Simulation summary

- BaZrGe2O7 (space group No. 5): r²SCAN largest longitudinal e 0.40 C/m², largest longitudinal d 4.9 pC/N, largest shear d 14.1 pC/N, size of hydrostatic d 3.3 pC/N, largest longitudinal g 36.0 mV m/N, largest thickness coupling k2 1.1 %
- lanthanum manganese gallium oxide La3MnGa5O14 (space group No. 150): r2SCAN+U and HSE06 largest longitudinal e 0.36 C/m², largest longitudinal d 4.1 pC/N, largest shear d 8.2 pC/N, size of hydrostatic d 0.0 pC/N, largest longitudinal g 25.3 mV m/N, largest thickness coupling k2 0.4 %